First-principles data

According to r²SCAN+rVV10, Sb2XeF12 (P21) has a volume of 16.4 Å^3/atom.